- MgSe2 in Pnnm: HISS+SOC unit cell volume (6 atoms) 138.0 Å³
- CdSnS2 in C2/m: CHGNet 0.3.0 (machine-learned potential) unit cell volume (16 atoms) 366.4 Å³, volume per atom 22.90 Å³
- CuAu-ordered copper indium telluride: MS2 unit cell volume 117.6 Å³, number of atoms in the cell 4
- LaNiGeSi in Cmcm: DFT-LDA unit cell volume (Z = 4) 282.1 Å³, volume per atom 17.63 Å³
- Cu2MoRu in P4/mmm: GGA-PBEsol unit cell volume 51.68 Å³, number of formula units Z 1
- MnNb2O6 in P42/mnm: CHGNet 0.3.0 (machine-learned potential) unit cell volume 221.5 Å³, number of formula units Z 2
- Ni3Fe in I4/mmm: EAM (force field) unit cell volume 83.99 Å³, number of formula units Z 2
- Mo7Ir3 in P3m1: GGA-PBE unit cell volume 154.6 Å³, number of atoms in the cell 10